Calculated properties

According to r2SCAN + SOC, AcO₆SbZr [P3̄1c] has a r2SCAN gap with the coupling of 4.06 eV.

At the r2SCAN + SOC level, Ba₃CdO₆Pt [R3̄c] shows a r2SCAN gap with the coupling of 2.64 eV.

According to r2SCAN + SOC, MgO₄Rh₂ [Pnma] has a r2SCAN gap with the coupling of 1.54 eV.

According to r2SCAN + SOC, Ge₂O₃S₂Sr [P2₁/c] has a r2SCAN gap with the coupling of 3.13 eV. In the lab, Ge2O3S2Sr (monoclinic) shows a band gap of 3.73 eV.

According to r2SCAN + SOC, As₃Ba₂Cd₂ [C2/m] has a r2SCAN gap with the coupling of 0.34 eV.

According to r2SCAN + SOC, Sr(OH)Cl·4H₂O [P1̄] has a r2SCAN gap with the coupling of 5.40 eV.

According to r2SCAN + SOC, AlBeH₅ [C2/c] has a r2SCAN gap with the coupling of 4.22 eV.

At the r2SCAN + SOC level, ZrO2 [Pnma] shows a r2SCAN gap with the coupling of 4.68 eV. In experiments on ZrO2 (monoclinic, P21/c), the band gap is 5.83 eV (direct).

At the r2SCAN + SOC level, RbK(NO3)2 [C2/c] shows a r2SCAN gap with the coupling of 3.67 eV.

According to r2SCAN + SOC, C2H8B2F6LiNO [Cmcm] has a r2SCAN gap with the coupling of 7.92 eV.

According to r2SCAN + SOC, AgH₄Te [C2/m] has a r2SCAN gap with the coupling of 0.21 eV.

At the r2SCAN + SOC level, Cd₂Cl₆Sr [P3̄1m] shows a r2SCAN gap with the coupling of 4.59 eV.